DFT results

Task: estimate the r2SCAN+U result for Dy2Mo2O7 [I4_1/a, #88] (remark: without LO-TO splitting).
Answer: highest zone-center phonon 744 cm-1

Task: estimate the r2SCAN+U result for Ca2MnCrO6 [P-1, #2] (remark: without LO-TO splitting).
Answer: highest zone-center phonon 757 cm-1

Task: estimate the MACE-MPA-0 (machine-learned potential) result for Hf3Co2NiSi3 [P3m1, #156] (remark: without LO-TO splitting).
Answer: highest zone-center phonon 308 cm-1

Q: What does r²SCAN give for HfCuSn [P63mc] (remark: without LO-TO splitting)?
A: The highest zone-center phonon is 208 cm-1.

Task: estimate the r²SCAN result for Na3Y3(BO3)4 [P6_3mc, #186] (remark: without LO-TO splitting).
Answer: highest zone-center phonon 1400 cm-1

Q: What does r²SCAN give for Ga8BiAs7 [F-43m] (remark: without LO-TO splitting)?
A: The highest zone-center phonon is 256 cm-1.

Task: estimate the r²SCAN result for Au2CoSn [Fm-3m] (remark: not the ground state; doubtful; without LO-TO splitting).
Answer: highest zone-center phonon 122 cm-1

Q: What does r2SCAN+D3(BJ) give for Mg2SeI2 [P-3m1, #164] (remark: without LO-TO splitting)?
A: The highest zone-center phonon is 316 cm-1.

Task: estimate the r²SCAN result for B3As2Sb [I-4m2, #119] (shear strain of +2.25% between the [001] and [110] directions) (remark: without LO-TO splitting).
Answer: highest zone-center phonon 697 cm-1

Q: What does HISS give for Hf2Ge [I4/mcm, #140] (remark: without LO-TO splitting)?
A: The highest zone-center phonon is 254 cm-1.

Task: estimate the r²SCAN result for ordered AuAlSe0.5S1.5 [C2, #5] (remark: without LO-TO splitting).
Answer: highest zone-center phonon 418 cm-1

Q: What does PET-MAD-S 1.6 (machine-learned potential) give for Li2RaGeSe4 [I-42m] (remark: without LO-TO splitting)?
A: The highest zone-center phonon is 271 cm-1.

Q: What does GGA-PBEsol give for ZnGeO3 [Amm2, #38] (remark: without LO-TO splitting)?
A: The highest zone-center phonon is 821 cm-1.

Q: What does GGA-PBEsol give for NaLi2LaP2 [P-3m1] (remark: without LO-TO splitting)?
A: The highest zone-center phonon is 402 cm-1.

Task: estimate the HSE result for Cd6HfO8 [Fm-3m] (on the lattice of Ca6HfO8) (remark: without LO-TO splitting).
Answer: highest zone-center phonon 600 cm-1

Task: estimate the r²SCAN result for MgPd2Sn [Fm-3m] (remark: without LO-TO splitting).
Answer: highest zone-center phonon 242 cm-1

Task: estimate the r²SCAN result for LiH2PO3 [Pna2_1, #33] (remark: without LO-TO splitting).
Answer: highest zone-center phonon 2733 cm-1

Q: What does r²SCAN give for Sr2LuBiO6 [C2/m, #12] (remark: without LO-TO splitting)?
A: The highest zone-center phonon is 682 cm-1.

Q: What does PET-OMAD-S+D3(BJ) (machine-learned potential) give for LiScC [F-43m, #216] (remark: without LO-TO splitting)?
A: The highest zone-center phonon is 504 cm-1.

Q: What does GGA-PBEsol give for Y2ScIrAl3Sn2 [Amm2, #38] (remark: without LO-TO splitting)?
A: The highest zone-center phonon is 360 cm-1.

Q: What does HSE give for V3Fe [Pm-3n] (-2.25% biaxial strain in the (001) plane) (remark: without LO-TO splitting)?
A: The highest zone-center phonon is 390 cm-1.

Q: What does r²SCAN give for ordered RbAuSe1.5S0.5 [Amm2, #38] (remark: without LO-TO splitting)?
A: The highest zone-center phonon is 310 cm-1.

Q: What does optPBE-vdW give for ZrPd3 [Pm-3m, #221] (in the unit cell of TiPd3) (remark: without LO-TO splitting)?
A: The highest zone-center phonon is 229 cm-1.

Task: estimate the GGA-PBEsol result for Cd2HfZn3 [P4/mmm, #123] (in the unit cell of Mg2HfZn3) (remark: without LO-TO splitting).
Answer: highest zone-center phonon 173 cm-1